Simulation summary

[r2SCAN] 2H-TaNaS2, temperature: 300: lattice thermal conductivity in its best direction at 300 K by the Boltzmann equation in r2SCAN = 26.07 W/(m K), lattice thermal conductivity in r2SCAN at 300 K in the worst direction = 5.68 W/(m K), ratio of the lattice thermal conductivity in r2SCAN at 300 K in the best direction to that in the worst = 4.6, mean lattice thermal conductivity with one isotope of each element at 300 K by the Boltzmann equation in r2SCAN = 19.39 W/(m K), mean width of the phonons, as a share of their frequency, in r2SCAN at 300 K = 0.8 %, share of the lattice thermal conductivity that is tunnelling between modes at 300 K by the Boltzmann equation in r2SCAN = 0.0 %
[r2SCAN] NbMoFeB2 [Cmmm]: energy of formation = -0.56 eV per atom